Calculated properties

[r²SCAN] Li2In(HPO4)(PO4) [P21], (101) surface: surface energy = 0.70 J/m²
[r²SCAN] Y3Ge8 (112) surface [Immm]: surface energy = 0.83 J/m²
[r²SCAN] TiFeSb (210) surface [F-43m]: surface energy = 1.64 J/m²
[r2SCAN+rVV10] Be2PoTe (210) surface [Pna2_1]: surface energy = 0.48 J/m²